Simulation summary

CrAl (Pm-3m) | r2SCAN | E_f: -0.23 eV atom⁻¹
Cs1 Li1 O4 Se1 (F-43m) | RPA@r2SCAN | E_f: -1.63 eV atom⁻¹
Co1 Y1 Zr1 (P2_1/m) | r2SCAN | E_f: -0.05 eV atom⁻¹
Au3 Ga1 Mg4 (P4/mmm) | r2SCAN | E_f: -0.49 eV atom⁻¹
Mg4TeSe2S (P-4m2) | r2SCAN+rVV10 | E_f: -1.37 eV atom⁻¹
platinum diselenide (PtSe2) (P2_1/c) | r2SCAN+rVV10 | E_f: -0.33 eV atom⁻¹
Sb2 Sn1 Sr2 (Cmc2_1) | LAK (remark: doubtful: it includes the strain energy of another functional's geometry) | E_f: -0.75 eV atom⁻¹
Al1 As1 S1 Si1 (P3m1) | r2SCAN+rVV10 | E_f: -0.56 eV atom⁻¹